Calculated properties

1. Co1 O4 Ru1 in P2$_{1}$/c: r2SCAN+U V$_{zz}$ at the Co nucleus 13.1 ×10²¹ V/m², cobalt electric field gradient (EFG) asymmetry parameter 0.38, absolute value of the nuclear quadrupole coupling constant of cobalt 133 MHz, highest ν$_{NQR}$(Co) 28.1 MHz, V$_{zz}$ at the Ru nucleus -4.06 ×10²¹ V/m², ruthenium electric field gradient (EFG) asymmetry parameter 0.63
2. La8Ge5S in I-4: r2SCAN V$_{zz}$ at the S nucleus 2.59 ×10²¹ V/m², sulfur electric field gradient (EFG) asymmetry parameter 0.00, absolute value of the nuclear quadrupole coupling constant of sulfur 4.35 MHz, highest ν$_{NQR}$(S) 2.17 MHz
3. B1 Pd1 Pt2 in Imma: r2SCAN V$_{zz}$ at the Pd nucleus 6.64 ×10²¹ V/m², palladium electric field gradient (EFG) asymmetry parameter 0.09, absolute value of the nuclear quadrupole coupling constant of palladium 106 MHz, highest ν$_{NQR}$(Pd) 31.7 MHz, V$_{zz}$ at the B nucleus -0.10 ×10²¹ V/m²
4. Ga2 Ge5 La4 in P2/m: r2SCAN V$_{zz}$ at the Ga nucleus 3.03 ×10²¹ V/m², gallium electric field gradient (EFG) asymmetry parameter 0.52, absolute value of the nuclear quadrupole coupling constant of gallium 12.5 MHz, highest ν$_{NQR}$(Ga) 6.54 MHz
5. AgPb2TeO6 in R3: r2SCAN V$_{zz}$ at the Ag nucleus 3.79 ×10²¹ V/m², silver electric field gradient (EFG) asymmetry parameter 0.00, V$_{zz}$ at the Te nucleus 2.21 ×10²¹ V/m², tellurium electric field gradient (EFG) asymmetry parameter 0.00
6. AgGe2SbTe4 in Fmm2: r2SCAN+rVV10 V$_{zz}$ at the Sb nucleus -5.14 ×10²¹ V/m², antimony electric field gradient (EFG) asymmetry parameter 0.75, absolute value of the nuclear quadrupole coupling constant of antimony 67.5 MHz, highest ν$_{NQR}$(Sb) 18.6 MHz
7. C$_{18}$H$_{14}$BrN$_{3}$O$_{2}$ in P$\bar{1}$: r2SCAN+rVV10 V$_{zz}$ at the Br nucleus 74.5 ×10²¹ V/m², bromine electric field gradient (EFG) asymmetry parameter 0.14, absolute value of the nuclear quadrupole coupling constant of bromine 556 MHz, highest ν$_{NQR}$(Br) 279 MHz
8. SrAgAu2Ge in Imm2: r2SCAN V$_{zz}$ at the Sr nucleus -0.08 ×10²¹ V/m², absolute value of the nuclear quadrupole coupling constant of strontium 0.583 MHz, highest ν$_{NQR}$(Sr) 0.097 MHz, V$_{zz}$ at the Ag nucleus 5.02 ×10²¹ V/m²
9. Gd2Pd2In in P4/mbm: r2SCAN V$_{zz}$ at the Gd nucleus 6.13 ×10²¹ V/m², gadolinium electric field gradient (EFG) asymmetry parameter 0.03, absolute value of the nuclear quadrupole coupling constant of gadolinium 188 MHz, highest ν$_{NQR}$(Gd) 94.2 MHz, V$_{zz}$ at the Pd nucleus 12.0 ×10²¹ V/m², palladium electric field gradient (EFG) asymmetry parameter 0.41
10. ScTiFe2 in P4/mmm: r2SCAN V$_{zz}$ at the Sc nucleus -0.83 ×10²¹ V/m², scandium electric field gradient (EFG) asymmetry parameter 0.00, absolute value of the nuclear quadrupole coupling constant of scandium 4.41 MHz, highest ν$_{NQR}$(Sc) 0.946 MHz, V$_{zz}$ at the Ti nucleus 2.94 ×10²¹ V/m², titanium electric field gradient (EFG) asymmetry parameter 0.00
11. Mg2Ir2Zn in Immm: r2SCAN V$_{zz}$ at the Mg nucleus -1.82 ×10²¹ V/m², magnesium electric field gradient (EFG) asymmetry parameter 0.60, absolute value of the nuclear quadrupole coupling constant of magnesium 8.76 MHz, highest ν$_{NQR}$(Mg) 2.48 MHz, V$_{zz}$ at the Zn nucleus 11.4 ×10²¹ V/m², zinc electric field gradient (EFG) asymmetry parameter 0.75
12. Fr2KCrCl6 in Fm-3m: r2SCAN+U+rVV10 V$_{zz}$ at the Fr nucleus 0.006 ×10²¹ V/m², francium electric field gradient (EFG) asymmetry parameter 0.00, V$_{zz}$ at the K nucleus 0.00 ×10²¹ V/m², V$_{zz}$ at the Cr nucleus 0.00 ×10²¹ V/m², V$_{zz}$ at the Cl nucleus 11.5 ×10²¹ V/m², chlorine electric field gradient (EFG) asymmetry parameter 0.00
13. Mg2 S8 Ti1 Y3 in R$\bar{3}$m: r2SCAN V$_{zz}$ at the Ti nucleus -6.61 ×10²¹ V/m², titanium electric field gradient (EFG) asymmetry parameter 0.00, absolute value of the nuclear quadrupole coupling constant of titanium 39.5 MHz, highest ν$_{NQR}$(Ti) 8.46 MHz
14. Cs2 Na1 Sb2 Sc1 in Ibam: r2SCAN+rVV10 V$_{zz}$ at the Cs nucleus -1.82 ×10²¹ V/m², cesium electric field gradient (EFG) asymmetry parameter 0.32, absolute value of the nuclear quadrupole coupling constant of cesium 0.151 MHz, highest ν$_{NQR}$(Cs) 0.032 MHz, V$_{zz}$ at the Na nucleus -0.81 ×10²¹ V/m², sodium electric field gradient (EFG) asymmetry parameter 0.98
15. VAs in P-6m2: r2SCAN V$_{zz}$ at the V nucleus -0.40 ×10²¹ V/m², vanadium electric field gradient (EFG) asymmetry parameter 0.00, absolute value of the nuclear quadrupole coupling constant of vanadium 0.507 MHz, highest ν$_{NQR}$(V) 0.109 MHz, V$_{zz}$ at the As nucleus -3.45 ×10²¹ V/m², arsenic electric field gradient (EFG) asymmetry parameter 0.00
16. Co2 Ga1 Zr1 in P6$_{3}$/mmc: r2SCAN V$_{zz}$ at the Co nucleus -1.92 ×10²¹ V/m², cobalt electric field gradient (EFG) asymmetry parameter 0.30, absolute value of the nuclear quadrupole coupling constant of cobalt 19.5 MHz, highest ν$_{NQR}$(Co) 4.15 MHz, V$_{zz}$ at the Zr nucleus -1.75 ×10²¹ V/m², zirconium electric field gradient (EFG) asymmetry parameter 0.72